Computed values

SrRu2GeAs (I4mm, no. 107); DFT (PBEsol); unit cell volume (10 atoms) 186.4 Å³; volume per atom 18.64 Å³
LuAlO3 (lutetium aluminum oxide) (Ia-3, no. 206); r2SCAN meta-GGA; unit cell volume (160 atoms) 1805 Å³
Zn2TiMoN4 (zinc titanium molybdenum nitride) (P63mc, no. 186); r2SCAN meta-GGA; unit cell volume 168.0 Å³; number of formula units Z 2; volume per atom 10.50 Å³
LaPtNiSi (lanthanum platinum nickel silicide) (R3m, no. 160); PET-OMat-S (machine-learned potential); unit cell volume (hexagonal axes, 12 atoms) 229.3 Å³
Hf3Se4Te2 (C2/m, no. 12); rVV10; unit cell volume (Z = 2) 503.3 Å³; volume per atom 27.96 Å³
intermetallic TiNi8 (I4/mmm, no. 139); DFT (PBEsol); unit cell volume (18 atoms) 193.6 Å³
Ca2HoTaO6 (P21/c); HSE06 hybrid DFT; unit cell volume 259.8 Å³; number of atoms in the cell 20
ZrTiGe (zirconium titanium germanide) (P4/nmm, no. 129); HSE06 hybrid DFT; unit cell volume (Z = 2) 108.0 Å³